formula	symmetry	case	theory	remark	result
CuAl3P2Se2	P-4m2	Tb on Cu's site, in the growth that favours it most	r²SCAN with HSE06 band edges	further charges may be stable	formation energy in the +2 charge state with the Fermi level at the valence band maximum 0.85 eV
monoclinic CdCu2GeSe3S	Cm, #8	iron at the copper position, under the most favorable growth conditions for the defect	r²SCAN with HSE06 band edges	-	formation energy in the +1 charge state with the Fermi level at the valence band maximum -0.02 eV; formation energy in the 0 charge state with the Fermi level at the valence band maximum 0.90 eV; formation energy in the -1 charge state with the Fermi level at the valence band maximum 2.66 eV
tetragonal zinc aluminum telluride (ZnAl2Te4)	I-4, #82	tellurium vacancy defect, under the most favorable growth conditions for the defect	r²SCAN+rVV10 with HSE06 band edges	further charges may be stable	formation energy in the +2 charge state with the Fermi level at the valence band maximum 0.82 eV; formation energy in the +1 charge state with the Fermi level at the valence band maximum 2.15 eV; formation energy in the 0 charge state with the Fermi level at the valence band maximum 1.95 eV; formation energy in the -1 charge state with the Fermi level at the valence band maximum 3.68 eV; formation energy in the -2 charge state with the Fermi level at the valence band maximum 5.27 eV
trigonal Bi2Mg2Ba	P-3m1, #164	native barium interstitial, under the most favorable growth conditions for the defect	r²SCAN+rVV10 with HSE06 band edges	further charges may be stable	formation energy in the +2 charge state with the Fermi level at the valence band maximum 0.52 eV; formation energy in the +1 charge state with the Fermi level at the valence band maximum 1.62 eV; formation energy in the 0 charge state with the Fermi level at the valence band maximum 2.74 eV